First-principles data

crystal, space group, case, method, remark, result
orthorhombic SrCuPuSe₃, "Cmcm, No. 63", -, r²SCAN+rVV10 shifted to the HSE06 gap, -, calculated excess of the optical onset over the energy gap 0.33 eV; energy at which direct absorption first reaches 10 per micrometre 1.86 eV; coefficient of direct absorption for 589 nm light 4.5 per μm; ideal solar cell efficiency for a 0.5 μm thick absorber with direct absorption only 23.4 %
monoclinic Ba₈As₅, "C2/m, No. 12", -, HSE06, -, calculated E_gap 0.00 eV
amorphous Ta43Si25Zr19Al13 oxide, -, -, r2SCAN, a learned potential made the glass, static k value 12.215
monoclinic La₂CoCuAg, "P2₁/m, No. 11", -, r2SCAN, -, mean net atomic charge of La from Bader analysis 1.20 e; mean net atomic charge of Co from Bader analysis -0.87 e; mean net atomic charge of Cu from Bader analysis -0.63 e; mean net atomic charge of Ag from Bader analysis -0.90 e
KHgRuCl6, P312, -, HSE06, -, calculated E_gap 1.86 eV
rhombohedral Rh₂Se₃, "R3̄c, No. 167", -, r2SCAN, -, ε_2 at 0.5 eV excluding the intraband (Drude) term 5.2; ε_2 at 0.75 eV excluding the intraband (Drude) term 6.9; ε_2 at 1 eV excluding the intraband (Drude) term 22; ε_2 at 1.25 eV excluding the intraband (Drude) term 26; ε_2 at 1.5 eV excluding the intraband (Drude) term 24; ε_2 at 2 eV excluding the intraband (Drude) term 21
monoclinic InSbSe, "Cm, No. 8", "F_Se, 2a site, fractional coordinates 0.89, 0, 0.22, growth limit where the defect forms most readily", r²SCAN+rVV10 with HSE06 band edges, further charges may be stable, midgap formation energy 1.21 eV
trigonal SrMg₂Sb₂, "P3̄m1, No. 164", -, r²SCAN+rVV10 shifted to the HSE06 gap, -, calculated excess of the optical onset over the energy gap 0.90 eV; energy at which direct absorption first reaches 10 per micrometre 2.57 eV; coefficient of direct absorption for 589 nm light 0.00 per μm; ideal solar cell efficiency for a 0.5 μm thick absorber with direct absorption only 8.4 %